First-principles data

* Sc₄SnBiN₂ (P6̄m2): BEEF-vdW density of states within about 0.4 eV of the Fermi level 0.456 states/eV per atom
* CaYIr₂Ga (C2): r2SCAN+SOC density of states within about 0.4 eV of the Fermi level 0.490 states/eV per atom
* Fe₃Ir₂PdNi₆ (Pmm2): DFT-r2SCAN density of states within about 0.4 eV of the Fermi level 0.689 states/eV per atom, spin polarisation near the Fermi level -28.86 %, largest spin moment on one atom 3.212 μB
* In6N3PAs2 (P3m1), P3m1 order with 8% unlike pairs: DFT-r2SCAN density of states within about 0.4 eV of the Fermi level 0.104 states/eV per atom, energy relative to the P3m1 order with 33% unlike pairs -12.96 meV/atom